First-principles data

With r2SCAN, we obtain for Al3LaO7Sr (Cmm2) a unit cell volume of 651.8 Å³ and a number of atoms in the cell of 48.

Calculations on CdSnZn2 (F-43m) with PET-OMat-S (machine-learned potential) yield a unit cell volume of 342.5 Å³, a number of formula units Z of 4 and a volume per atom of 21.41 Å³.

Calculations on SiZn4 (I-42m) with PBEsol yield a unit cell volume (Z = 2) of 166.3 Å³.

With r2SCANh, we obtain for Cl6Cs2Ge (Fm-3m) a unit cell volume of 1102 Å³ and a number of formula units Z of 4.

With r2SCAN, we obtain for Ga2SSeTe (Cm) a unit cell volume (10 atoms) of 266.7 Å³ and a volume per atom of 26.67 Å³.

Calculations on AuGa4Ni (P4/mmm) with r2SCAN yield a unit cell volume of 100.2 Å³ and a number of formula units Z of 1.

With r2SCAN+rVV10, we obtain for C2HCl5 (P21/c) a unit cell volume of 641.6 Å³ and a number of formula units Z of 4.

With r2SCAN, we obtain for S3ScTm (Pnma) a unit cell volume (Z = 4) of 416.6 Å³.